PBEsol predicts that rhombohedral Cl₆Cu₂NaSc (R-3) has an elastic-constant Debye temperature TD of 207.2 K.

r2SCAN predicts that cubic Ba₂GeO₆Sc (Fm-3m) has a rigidity modulus of 81.2 GPa, an E-modulus of 207 GPa, a Poisson coefficient of 0.28, a crystal density of 6.16 g/cm³, a modulus of hydrostatic compression of 154 GPa and a universal anisotropy index A^U of 0.01.

r2SCAN gives orthorhombic Co₂GaLa₆ (Immm) a closest La–Co contact distance of 2.47 Å, a closest Co–Ga contact distance of 2.76 Å and a closest La–Ga contact distance of 3.11 Å.

r2SCAN predicts that Sr2AgSn5 (I4mm) has an ε2 at 0.5 eV excluding the intraband (Drude) term of 55, an ε2 at 0.75 eV excluding the intraband (Drude) term of 78, an ε2 at 1 eV excluding the intraband (Drude) term of 38, an ε2 at 1.25 eV excluding the intraband (Drude) term of 29, an ε2 at 1.5 eV excluding the intraband (Drude) term of 23 and an ε2 at 2 eV excluding the intraband (Drude) term of 20.

G0W0 from r2SCAN gives NbRuSb half-Heusler (start: r²SCAN) a lowest direct r2SCAN+G0W0 bandgap of 1.76 eV and an Eg,dir − Eg (G0W0 on r2SCAN) of 1.17 eV.

r2SCAN gives tetragonal Mg₅Zn (P4/mmm) a compression modulus of 43 GPa.

PBEsol gives tetragonal Co₂Mg₂Pb (P4/mbm) (remark: without LO-TO splitting) a highest-frequency Γ mode without LO–TO splitting of 268 1/cm.

r2SCAN predicts that trigonal SrZnO₂ (strontium zincate) (P3₁21) has a Vzz(Sr) of 5.60 ×10²¹ V/m², a quadrupole asymmetry parameter for strontium of 0.81, a Sr quadrupolar coupling constant CQ (absolute value) of 41.3 MHz, a highest nuclear quadrupole resonance frequency of strontium of 6.50 MHz, a Vzz(Zn) of -5.88 ×10²¹ V/m² and a quadrupole asymmetry parameter for zinc of 0.51.

r2SCAN gives rhombohedral MgO₃Pt (R3c) an E_f of -1.6 eV atom⁻¹.

r2SCAN predicts that hexagonal Al₃C₅Zr₃ (P6₃/mmc) has a rigidity modulus of 166 GPa, an E-modulus of 392 GPa, a Poisson coefficient of 0.18, a crystal density of 5.13 g/cm³, a modulus of hydrostatic compression of 205 GPa and a universal anisotropy index A^U of 0.03. Experiment gives it a shear modulus of 157 GPa (ceramic), a Young's modulus of 374 GPa (ceramic), a density of 5.02 g/cm³ (ceramic) and a bulk modulus of 202 GPa (ceramic).

PBEsol predicts that orthorhombic Mn₆NbTa₂V₃ (Cmmm) (remark: without LO-TO splitting) has a highest-frequency Γ mode without LO–TO splitting of 348 1/cm.

r2SCAN+rVV10 with HSE06 band edges gives Ta₄AlC₃(0001) [P6₃/mmc] on a WS₂(0001) [P6₃/mmc] substrate (remark: this method failed a lab check: a barrier's change between two metals on one substrate) an n-SBH of 0.531 eV and a p-SBH of 0.973 eV.

PET-OMAD-S (machine-learned potential) predicts that monoclinic Al₂BCu₄InS₈ (C2) (-0.5% (001) biaxial strain) has a volume per atom of 17 Å³ per atom.

r2SCAN predicts that Nb2AuIn (I4/mmm) has a CIELAB lightness L* of 78, a CIE a* of -2, a colour coordinate b* of -3 and a chroma C* of 4.

r2SCAN+rVV10 with HSE06 band edges predicts that CoSi₂(110) [Fm-3m] on a TiPtGe(110) [F-43m] substrate (remark: this method failed a lab check: a barrier's change between two metals on one substrate) has an n-SBH of 0.897 eV and a p-SBH of 0.607 eV.

HSE06 gives Sr2La2O5 (Cmce) a magnetic moment per atom of 0.0 μ_B/atom.